GePt2S4Se2 (P3m1, trigonal)
functional: rev-vdW-DF2
589 nm reflectivity: 48.54 %
real part of the complex refractive index at 589 nm: 3.874
optical extinction coefficient at a wavelength of 589 nm: 2.521
real part of the complex refractive index at 193 nm: 1.803
optical extinction coefficient at a wavelength of 193 nm: 2.163

NbCrMo6 (P4/mmm, tetragonal)
functional: r²SCAN
589 nm reflectivity: 64.44 %
real part of the complex refractive index at 589 nm: 4.096
optical extinction coefficient at a wavelength of 589 nm: 4.484
real part of the complex refractive index at 193 nm: 0.936
optical extinction coefficient at a wavelength of 193 nm: 3.158

NbAg3 (P4/nmm, tetragonal), -1% uniaxial deformation along [001]
functional: r²SCAN
589 nm reflectivity: 66.93 %
real part of the complex refractive index at 589 nm: 2.104
optical extinction coefficient at a wavelength of 589 nm: 3.977
real part of the complex refractive index at 193 nm: 1.044
optical extinction coefficient at a wavelength of 193 nm: 1.778

Al6N2P3As (P3m1)
functional: r²SCAN
589 nm reflectivity: 24.34 %
real part of the complex refractive index at 589 nm: 2.944
optical extinction coefficient at a wavelength of 589 nm: 0.094
real part of the complex refractive index at 193 nm: 2.035
optical extinction coefficient at a wavelength of 193 nm: 2.613

LiTiPtGa (P-43m)
functional: r²SCAN
589 nm reflectivity: 48.42 %
real part of the complex refractive index at 589 nm: 3.621
optical extinction coefficient at a wavelength of 589 nm: 2.594
real part of the complex refractive index at 193 nm: 1.449
optical extinction coefficient at a wavelength of 193 nm: 2.394

CoNi7 (Fm-3m, cubic), -1.5% equibiaxial strain in (001)
functional: PBEsol
589 nm reflectivity: 68.79 %
real part of the complex refractive index at 589 nm: 2.435
optical extinction coefficient at a wavelength of 589 nm: 4.405
real part of the complex refractive index at 193 nm: 1.086
optical extinction coefficient at a wavelength of 193 nm: 2.205